DFT results

compound; symmetry; case; functional; remark; result
triclinic W2FeLi2O8; P-1, triclinic; -; r2SCAN+U shifted to the HSE06 gap; -; "computed onset above band gap 0.18 eV; onset of direct absorption at 10 per μm 4.20 eV; direct absorption at 589 nm 0.00 per μm; efficiency of an ideal solar cell 0.5 μm thick by direct absorption 6.4 %"
WC-type tantalum nitride; -; neutral Ta vacancy, Ta-rich; r²SCAN; -; formation energy 3.7 eV
CuMoTeO6; P21212; -; r2SCAN+U+rVV10; -; "mean Bader charge (Cu) 1.32 e; mean Bader charge (Mo) 2.75 e; mean Bader charge (Te) 2.46 e; mean Bader charge (O) -1.09 e"
monoclinic ZnNa2B6O11; C2/c, monoclinic; (20-1) facet, terminated by half a plane of B over O; r²SCAN; -; outer atoms move out from slab middle (B) -0.52 Å
tetragonal SnCu2; P4/nmm, tetragonal; -; MS1; -; density of states within about 0.2 eV of the Fermi level 0.304 states/eV per atom
Fd-3m YIr2(110) on Pnma GeS(001); -; -; r2SCAN+rVV10 with HSE06 band edges; this method failed a lab check: a barrier's change between two metals on one substrate; "electron barrier 0.970 eV; hole barrier 0.719 eV"
AsSe2; C2; (001) surface, ending in Se over Se and As, from the bulk band edges; r2SCAN+rVV10; -; surface ionization energy 5.2 eV
monoclinic TiMgCsBr6; C2, monoclinic; -; r2SCAN+U+rVV10; -; "mean Bader basin volume (Cs) 39.4 Å³; mean Bader basin volume (Mg) 5.9 Å³; mean Bader basin volume (Ti) 10.4 Å³; mean Bader basin volume (Br) 38.8 Å³"